Simulation summary

We ran HSE06 on In on Zn's site in ZnIn2Se2S2 (space group P1) and found that its transition level above valence band (+1/0) is 2.15 eV and its transition level below conduction band (+1/0) is 0.03 eV.
We ran r²SCAN on cubic Ba2BiPtO6 (space group Fm-3m) and found that its absorption of a small sphere in water (400 to 700 nm) is 12 μm²/μm³ and its absorption of a small sphere in water (700 to 1350 nm) is 18 μm²/μm³.
We ran r²SCAN on the monoclinic SrRuO3 (11-1) surface (space group P2_1/m) (O termination above O, from the bulk band edges) and found that its surface electron affinity is 3.4 eV.
When the monoclinic CuMg2V2O8 (101) surface (space group P2_1/c) (O (out of CuO2) termination above MgO, a half layer of O, V, O, CuO (out of CuO2), O, V, MgO and 2 O) is calculated with r²SCAN, the filled surface states above valence top is 0.24 eV and the tensile surface stress averaged over directions is 0.2 N/m.
We ran r2SCAN+rVV10 on 1T-CrSe2 and found that its net magnetic moment is 0.8 μB/atom.
When tetragonal BaCuSn3 (space group I4mm) is calculated with r²SCAN, the wavelength (dip in reflectance) is 460 nm and the reflectance (dip in reflectance) is 56 %.
When tetragonal Cu7Ag2 (space group I4/mmm) is calculated with r²SCAN, the interband ε2 (0.5 eV) is 24, the interband ε2 (0.75 eV) is 12, the interband ε2 (1 eV) is 4.2, the interband ε2 (1.25 eV) is 1.9, the interband ε2 (1.5 eV) is 1.6 and the interband ε2 (2 eV) is 6.3.
When monoclinic AgMgGaTe3 (space group Cm) is calculated with HSE06 + spin-orbit coupling, the undoped conductivity over relaxation time (best conducting, 600 K) is 0.00076 ×10¹⁸ per Ω m s, the undoped conductivity over relaxation time (best conducting, 900 K) is 0.039 ×10¹⁸ per Ω m s, the undoped conductivity over relaxation time (second, 600 K) is 0.00024 ×10¹⁸ per Ω m s, the undoped conductivity over relaxation time (second, 900 K) is 0.010 ×10¹⁸ per Ω m s, the undoped conductivity over relaxation time (third, 600 K) is 0.00014 ×10¹⁸ per Ω m s and the undoped conductivity over relaxation time (third, 900 K) is 0.0058 ×10¹⁸ per Ω m s.
We ran PBEsol on monoclinic GaAl2N2As (space group P2_1) and found that its shear modulus (Hill average) is 73.39 GPa, its Young's modulus (Hill average) is 187.3 GPa, its Poisson's ratio (Hill average) is 0.276, its Vickers hardness (empirical estimate) is 11.08 GPa and its longitudinal speed of sound in a polycrystal is 7.219 km/s.
When a-SiH (atomic ratio Si:H = 71:29, 2.056 g/cm3) is calculated with r2SCAN+rVV10 (remark: a learned potential made the glass; this method failed its lab check; its conductivities tend to be low), the Allen-Feldman thermal conductivity (600 K) is 0.598 W/(m K).
We ran r2SCAN+rVV10 on monoclinic La4CoN (space group C2/m) and found that its quadrupole coupling size (N) is 1.43 MHz and its highest NQR line (N) is 1.10 MHz.
When hole-type charge carriers in tetragonal Sr4Zr3O10 (space group I4/mmm) is calculated with r2SCAN + spin-orbit coupling, the Seebeck coefficient at 600 K (doping 1e+18 per cm³) is 770 μV/K, the Seebeck coefficient at 600 K (doping 1e+19 per cm³) is 572 μV/K, the Seebeck coefficient at 600 K (doping 1e+20 per cm³) is 376 μV/K and the Seebeck coefficient at 600 K (doping 1e+21 per cm³) is 193 μV/K.
We ran r2SCAN + spin-orbit coupling on orthorhombic BaSrZnP2 (space group Cmc2_1) (remark: The undoped crystal's own electrons and holes change the coefficient by 10 μV/K or more up to 10¹⁸ per cm³ at 900 K, and the second set's often at heavier doping and lower temperature too. Those values hang on the gap, and on giving electrons and holes the same relaxation time. r2SCAN usually makes a gap too narrow. HSE06 gives these bands a gap of 1.28 eV) and found that its undoped conductivity over relaxation time (600 K) is 0.00049 ×10¹⁸ per Ω m s and its undoped conductivity over relaxation time (900 K) is 0.019 ×10¹⁸ per Ω m s.
We ran r²SCAN on trigonal MnPdRhO6 (space group P-31c) and found that its formation energy is -1.0 eV/atom.
We ran r²SCAN on trigonal K3AcOs2O9 (space group P-3m1) and found that its formation energy is -1.8 eV/atom.
When PdSe2 on WSSe is calculated with r2SCAN+rVV10 with HSE06 band edges (remark: this method failed a lab check: barrier for holes), the hole barrier from the lower sheet into the upper is 0.706 eV.
We ran r²SCAN on Cs3SbF6 (space group R3) and found that its energy above hull is 49 meV/atom, its cohesive energy is 3.78 eV/atom, its density is 4.48 g/cm³ and its formation energy with spin-orbit coupling is -2.788 eV/atom.
We ran r²SCAN on rhombohedral La6CoIrPt2 (space group R3) and found that its elastic constant (C11) is 73.1 GPa, its elastic constant (C12) is 47.4 GPa, its elastic constant (C13) is 48.4 GPa, its elastic constant (C33) is 74.5 GPa, its elastic constant (C44) is 19.1 GPa and its elastic constant (C14) is -1.1 GPa.
We ran r²SCAN on trigonal La6Ge2VS14 (space group P3) and found that its electrons per atom (filled shells, La 5d) is 1.7, its electrons per atom (filled shells, La 4f) is 0.2, its band centre from the valence band top (filled shells, La 4f) is -2.39 eV, its electrons per atom (filled shells, Ge 4s) is 1.1, its band centre from the valence band top (filled shells, Ge 4s) is -10.93 eV and its electrons per atom (filled shells, Ge 4p) is 2.1.
When Na4Np3TaN8 (space group R-3m) is calculated with r²SCAN, the site moments (Np) is 1.95 μB.
When trigonal LaScAu2Ga2 (space group P-3m1) is calculated with r²SCAN, the states at the Fermi level is 0.34 per eV per atom.
We ran HSE06 + spin-orbit coupling on electrons in YZrF7 (space group P21) and found that its highest power factor over relaxation time (300 K) is 9.0 ×10¹⁰ W/(m K² s), its highest power factor over relaxation time (600 K) is 11 ×10¹⁰ W/(m K² s) and its highest power factor over relaxation time (900 K) is 9.9 ×10¹⁰ W/(m K² s).
We ran r²SCAN on Nb6C5N (space group P-31m) (-1% biaxial strain in the (0001) plane) and found that its strain normal to the (0001) plane is 0.630 %.
When KPuVBr6 (space group P-31c) is calculated with r2SCAN+U, the other spins edge below the valence band top is 1.66 eV and the other spins edge above the conduction band bottom is 1.70 eV.